Simulation summary

Compound	Symmetry	Functional	Remark	Result
CaTiF5	C2/c	N12	-	magnetic moment 1.00 μB per formula unit
La2MnO6Pd	P21/c	r²SCAN+U	-	total magnetic moment 0.00 μB per formula unit
PdSe2Br6	P-1	r²SCAN+rVV10	-	total magnetic moment 0.00 μB/formula unit
rubidium ozonide	P21/c	r²SCAN	-	net magnetic moment 0.00 μB per formula unit
Li3O12W2Y3	Ia-3d	r²SCAN	-	total magnetic moment per formula unit 0.00 μ_B
B2GdMn3	P6/mmm	r²SCAN	-	magnetic moment per formula unit 0.17 μB
Ba4Mg	C2/m	r²SCAN	-	magnetic moment per formula unit 0.11 μB
B1 cerium monotelluride	-	RPBE	-	net magnetic moment 0.98 μB per formula unit
CrO24P6Ti3V2	R3	r²SCAN+U	-	net magnetic moment 4.00 μB/formula unit
Hf2O5Pd	C2	r²SCAN	-	total spin moment 0.00 μB per formula unit
Fe3Pd	Fm-3m	r²SCAN	-	total magnetic moment per formula unit 9.22 μB
Cu6Mg4RhSi6	Im-3m	PBEsol	-	magnetic moment 0.00 μB per formula unit
BiPdTi2	I4/mmm	r²SCAN	the magnetic order is undecided	total magnetic moment per formula unit 2.14 μ_B
O4PtU	Immm	r²SCAN+D4	-	net magnetic moment 0.00 μB/formula unit
Au6MnZn	C2/m	LDA	other calculations of this phase find no net moment	total magnetic moment 4.03 μB/formula unit
AuIrTi6	Pm-3	r²SCAN	the magnetic order is undecided	net moment 0.97 μB/formula unit
barium monoferrite (BaFe2S4)	-	HSE03	-	total spin moment 0.00 μB per formula unit
AsNi5	C2/m	r²SCAN	-	magnetic moment 0.00 μB per formula unit
Ni12Sb2Sn3	I4mm	r²SCAN	the magnetic order is undecided	magnetic moment 0.01 μB per formula unit
VMn2Sn	Fm-3m	PBEsol	doubtful	magnetic moment 0.95 μB per formula unit
KS3V2	Cmcm	r²SCAN	-	net moment per formula unit 1.00 μB
Cu2Ni3Pt	P-3m1	HSE06	another spin order may be lower	net magnetic moment 2.9 μB per formula unit
C3GaMn2Ti2	P63/mmc	PBE	other calculations of this phase find no net moment	magnetic moment per formula unit 3.34 μB
ZnCr2O4	I41/amd	LDA+U	-	magnetic moment 0.00 μB per formula unit